Task: estimate the DFT-LDA result for AgNi2In (space group P63/mmc) (on the lattice of MgNi2In) (remark: doubtful: the average over energy may be far from the value at the Fermi level itself, and can even change the other way).
Answer: density of states within about 0.2 eV of the Fermi energy 0.651 states/eV per atom

Q: What does MN15-L give for FeIrNi (space group I4mm)?
A: The density of states within about 0.2 eV of the Fermi energy is 0.891 states/eV per atom, the mean magnitude of the group velocity on the Fermi surface is 3.868 10⁵ m/s, the spin polarization P close to the Fermi level is -39.80 % and the largest local spin magnetic moment μ_spin is 3.192 μ_B.

Task: estimate the DFT (PBEsol) result for cubic ScN (+1.5% biaxial strain in the (110) plane, other dimensions held).
Answer: density of states within about 0.2 eV of the Fermi energy 0.027 states/eV per atom, strain energy 8.101 meV per atom and avg. in-plane stress (+ = tension) 7.538 GPa

Task: estimate the DFT (PBEsol) result for orthorhombic Mo₂PtCo (space group Pmm2).
Answer: density of states within about 0.2 eV of the Fermi energy 0.635 states/eV per atom, mean magnitude of the group velocity on the Fermi surface 4.354 10⁵ m/s, isotropic shear modulus μ (Hill approximation) 150.0 GPa, isotropic Young's modulus in the Voigt–Reuss–Hill (VRH) scheme 384.5 GPa, VRH Poisson's ratio 0.281 and longitudinal sound speed in the polycrystalline material 6.063 km/s

Q: What does DFT-LDA give for MgGe2 (space group I4/mmm)?
A: The density of states within about 0.2 eV of the Fermi energy is 0.429 states/eV per atom, the mean magnitude of the group velocity on the Fermi surface is 11.43 10⁵ m/s, the isotropic shear modulus μ (Hill approximation) is 12.60 GPa, the isotropic Young's modulus in the Voigt–Reuss–Hill (VRH) scheme is 35.28 GPa, the E − E(R-3m) is 91.76 meV per atom and the VRH Poisson's ratio is 0.400.

Q: What does MS2 give for hexagonal V (space group P6/mmm)?
A: The density of states within about 0.2 eV of the Fermi energy is 1.189 states/eV per atom and the mean magnitude of the group velocity on the Fermi surface is 3.389 10⁵ m/s.

Task: estimate the MS2 result for Ru2Pt3Ag (space group P4/mmm).
Answer: density of states within about 0.2 eV of the Fermi energy 1.172 states/eV per atom

Q: What does HSEsol give for orthorhombic Ca₂MgPd₂ (space group Immm)?
A: The density of states within about 0.2 eV of the Fermi energy is 0.345 states/eV per atom.